{"compound": "orthorhombic ordered Sr3Sn0.5Ge0.5O", "space_group": "Imm2, no. 44", "method": "PBEsol", "unit cell volume (20 atoms) [Å³]": 517.9}
{"compound": "cubic Sr2PrSbO6", "space_group": "Fm-3m, no. 225", "method": "r2SCAN", "unit cell volume (40 atoms) [Å³]": 621.6, "volume per atom [Å³]": 15.54}